Computed values

Rb$_3$Nb$_6$SBr$_{17}$ in C2/c, #15; r2SCAN+rVV10; minimum niobium–sulfur bond distance d$_{min}$ 2.35 Å; minimum niobium–bromine bond distance d$_{min}$ 2.58 Å; minimum rubidium–bromine bond distance d$_{min}$ 3.40 Å